Computed values

Compound, Space group, Theory, Result
orthorhombic RbCuThS₃, Cmcm, r2SCAN meta-GGA, unit cell volume 634.1 Å³; number of formula units Z 4
Ti5NbCN5, P3m1, DFT (PBEsol), conventional cell volume 115.2 Å³; number of atoms in the cell 12
NdMo6S8, R-3, r2SCAN meta-GGA, volume of the conventional unit cell (hexagonal axes) 835.6 Å³; number of formula units Z 3
Hf5Te4, I4/m, r2SCAN meta-GGA, volume of the conventional unit cell (18 atoms) 436.0 Å³